Calculated properties

When In3 Ir1 Mg1 [Pm3̄m] is calculated with PBEsol, the near-Fermi-level density of states (DOS, window half-width ≈ 0.2 eV) is 0.449 states/eV per atom.